Calculated properties

When SrPtCuAs2 (P4/nmm) is calculated with r2SCAN meta-GGA, the resistivity–mean free path product along the worst axis is 46.9 ×10⁻¹⁶ Ω m².
We ran r2SCAN meta-GGA on La2IrAgAu (P4/nmm) and found that its resistivity–mean free path product along the worst axis is 35.0 ×10⁻¹⁶ Ω m².
When InAg14Sb (Amm2) is calculated with r2SCAN meta-GGA, the resistivity–mean free path product along the worst axis is 18.9 ×10⁻¹⁶ Ω m².
We ran r2SCAN meta-GGA on Ru2MgGe2 (P4/mbm) and found that its resistivity–mean free path product along the worst axis is 16.7 ×10⁻¹⁶ Ω m².
When V6MoCr5 (Cmmm) is calculated with r2SCAN meta-GGA, the resistivity–mean free path product along the worst axis is 8.88 ×10⁻¹⁶ Ω m² and the spin polarization of the current is -11 %.
We ran r2SCAN+rVV10 on ZnAlSn2As4 (I-42m) and found that its resistivity–mean free path product along the worst axis is 34.7 ×10⁻¹⁶ Ω m².
When Ti6Ir2N (C2/m) is calculated with r2SCAN meta-GGA, the resistivity–mean free path product along the worst axis is 15.4 ×10⁻¹⁶ Ω m².
We ran r2SCAN meta-GGA on Fe17Th2H3 (R-3m) and found that its resistivity–mean free path product along the worst axis is 24.8 ×10⁻¹⁶ Ω m² and its spin polarization of the current is 74 %.
When Zn2Cu2CaSr (P-3m1) is calculated with r2SCAN meta-GGA, the resistivity–mean free path product along the worst axis is 26.1 ×10⁻¹⁶ Ω m².
We ran r2SCAN meta-GGA on Al2Au9Ca (I4_1/amd) and found that its resistivity–mean free path product along the worst axis is 18.3 ×10⁻¹⁶ Ω m².
When SnAgSc2 (P4/mmm) is calculated with r2SCAN meta-GGA, the resistivity–mean free path product along the worst axis is 18.7 ×10⁻¹⁶ Ω m².
When AuAgPdLa (R3m) is calculated with r2SCAN meta-GGA, the resistivity–mean free path product along the worst axis is 33.9 ×10⁻¹⁶ Ω m².
We ran r2SCAN meta-GGA on InAg5 (Amm2) and found that its resistivity–mean free path product along the worst axis is 14.3 ×10⁻¹⁶ Ω m².
When Ga2RuMgBa (P4/mmm) is calculated with r2SCAN meta-GGA, the resistivity–mean free path product along the worst axis is 32.5 ×10⁻¹⁶ Ω m².
When Sn3Sr (P4mm) is calculated with r2SCAN meta-GGA, the resistivity–mean free path product along the worst axis is 67.2 ×10⁻¹⁶ Ω m².
We ran r2SCAN meta-GGA on Pd8GaSb2 (C2/m) and found that its resistivity–mean free path product along the worst axis is 20.3 ×10⁻¹⁶ Ω m².
We ran r2SCAN+rVV10 on Ag5Os2Cl12 (P-1) and found that its resistivity–mean free path product along the worst axis is 299 ×10⁻¹⁶ Ω m².
We ran r2SCAN meta-GGA on ordered Sr0.5Ca0.5Y (P4mm) and found that its resistivity–mean free path product along the worst axis is 137 ×10⁻¹⁶ Ω m² and its spin polarization of the current is -35 %.
We ran r2SCAN meta-GGA on W6VNb (Cmmm) and found that its resistivity–mean free path product along the worst axis is 11.4 ×10⁻¹⁶ Ω m².
When TiNdGe (P4/nmm) is calculated with r2SCAN meta-GGA, the resistivity–mean free path product along the worst axis is 23.6 ×10⁻¹⁶ Ω m² and the spin polarization of the current is 39 %.
When IrRu2Zr3 (P4/mmm) is calculated with r2SCAN meta-GGA, the resistivity–mean free path product along the worst axis is 18.6 ×10⁻¹⁶ Ω m².
We ran r2SCAN meta-GGA on GaAgFe (P4/nmm) and found that its resistivity–mean free path product along the worst axis is 15.9 ×10⁻¹⁶ Ω m² and its spin polarization of the current is 55 %.
We ran r2SCAN meta-GGA on PtNiMn2N (P4/mmm) and found that its resistivity–mean free path product along the worst axis is 22.4 ×10⁻¹⁶ Ω m².
When Ga3V4Ti2N3 (C2/c) is calculated with r2SCAN meta-GGA, the resistivity–mean free path product along the worst axis is 112 ×10⁻¹⁶ Ω m².